DFT results

r2SCAN with independent particles and HSE06's gap predicts that tetragonal AgThNTe (space group P4/nmm, no. 129) (gap: HSE06, wavelength: 795, thickness: 500) has a polarization-dependent absorption edge shift of 0.72 eV, a linear absorption coefficient at a wavelength of 795 nm of 0.00 per μm, a photovoltaic efficiency limit for an absorber thickness of 500 nm of 19.6 % and an electronic contribution to the relative permittivity at the independent-particle level of 9.14.